{"formula": "Co2 Ge1 Si1 Ti2", "sg": "P-6m2", "xc": "PET-OMat-S (machine-learned potential)", "volume of the conventional unit cell [Å³]": 82.64, "number of formula units Z": 1}